MnAg5 in Cmmm by HISS (remark: another spin order may be lower) => net magnetic moment 4.74 μB per formula unit
tetragonal MnLaAs in P4/nmm, #129 by vdW-DF-C09 (remark: another spin order may be lower) => total magnetic moment 1.01 μB/formula unit
Cd2MnICl5 in Cm by rVV10 (remark: another spin order may be lower) => magnetic moment 5.00 μB per formula unit
orthorhombic AlSmBaO4 in P2_12_12_1, #19 by DFT-r2SCAN (remark: 4f moments left out) => total spin moment 0.00 μB/formula unit
BiRhS in P213 by r²SCAN+rVV10 => magnetic moment 0.00 μB per formula unit
hexagonal W2In3Se7 in P-6, #174 by vdW-DF3-opt2 => total spin moment 0.00 μB per formula unit
hexagonal HgSrSi in P6_3/mmc, #194 by r²SCAN+rVV10 => net magnetic moment per formula unit 0.00 μB
tetragonal BeOs2Ti2 in I4/mmm, #139 by r²SCAN+rVV10 => total magnetic moment per formula unit 1.17 μB
VIn3Ga in R-3m by DFT-r2SCAN (remark: another spin order may be lower) => net magnetic moment 0.99 μB per formula unit
Rb2V4O9 in P42/m by PBE+U (remark: other calculations of this phase find no net moment) => magnetic moment per formula unit 4.00 μB
tetragonal Ti2Lu2O5Se2 in I4/mmm, #139 by DFT-r2SCAN => magnetic moment per formula unit 0.00 μB
trigonal Ir2CoFe3 in P-3m1, #164 by DFT-r2SCAN => net magnetic moment 13.49 μB/formula unit
tetragonal gadolinia in P-4m2, #115 by DFT-HSE06 (remark: another spin order may be lower) => total magnetic moment 14.0 μB per formula unit
orthorhombic MnAg2BaO6 in Pnma, #62 by DFT-r2SCAN => magnetic moment 0.00 μB/formula unit
rhombohedral zirconium monoboride in R-3m, #166 by r²SCAN+rVV10 => magnetic moment 0.00 μB/formula unit
monoclinic BaGeSi5N8 in Cc, #9 by DFT-HSE06 => magnetic moment 0.00 μB per formula unit
tetragonal RaTe3 in P-42_1m, #113 by r²SCAN+rVV10 => magnetic moment 0.00 μB/formula unit
tetragonal iron(II) aluminate in I4_1/amd, #141 by r²SCAN+U => total magnetic moment 0.00 μB per formula unit
tetragonal Ni3Pd in P4/mmm, #123 by BLYP+SOC => total spin moment 2.03 μB/formula unit
L12 PtNi3 by DFT-PBEsol => net moment 2.48 μB per formula unit
rocksalt lanthanum monotelluride by r²SCAN+rVV10 => total magnetic moment per formula unit 0.00 μB
monoclinic NiMnLa2O6 by PBEsol+U => magnetic moment 5.0 μB per formula unit
ZnAs in Pbca by DFT-r2SCAN => magnetic moment 0.00 μB/formula unit
rhombohedral MnIn3Mg2S8 in R-3m, #166 by DFT-PBEsol (remark: another spin order may be lower) => net magnetic moment 4.00 μB per formula unit